BaMg₂P₂ in P3̄m1 by HSEsol => unit cell volume (5 atoms) 122.4 Å³
Cr3Si-type V₃Ge by rVV10 => unit cell volume (8 atoms) 109.3 Å³, volume per atom 13.67 Å³
K2Cu9S6 in Pmm2 by r²SCAN => unit-cell volume 301.2 Å³, number of atoms in the cell 17, volume per atom 17.72 Å³
Cr2Ni in Fmmm by HSEsol => cell volume 126.6 Å³, number of formula units Z 4, volume per atom 10.55 Å³
Sc₂BiSbSe₆ in Cm by rVV10 => unit cell volume 535.6 Å³, number of formula units Z 2
Ga₂AsN in P4̄m2 by PET-OMAD-S (machine-learned potential) => volume of the conventional unit cell 65.66 Å³, number of atoms in the cell 4
ZrNbFe2As2 in Pmn21 by r²SCAN => unit cell volume 173.0 Å³, number of atoms in the cell 12
LuGaN₂ in P3m1 by r²SCAN => unit cell volume (4 atoms) 51.20 Å³
rocksalt scandium monobismuthide in Fm3̄m by LDA => cell volume 202.8 Å³, number of atoms in the cell 8
AlCu in P4/nmm by rev-vdW-DF2 => unit cell volume 54.52 Å³, number of atoms in the cell 4
C₁₆H₂₈N₂O₂Hg in C2 by r²SCAN+rVV10 => unit-cell volume (196 atoms) 1693 Å³
L12 TiIr₃ by LDA => unit cell volume 55.30 Å³, number of atoms in the cell 4